| Formula | Symmetry | Theory | Curie-Weiss temperature Θ_CW (4f moments not included) [K] |
|---|---|---|---|
| Nd2Ru2O7 | Fd-3m | r2SCAN meta-GGA | -501 |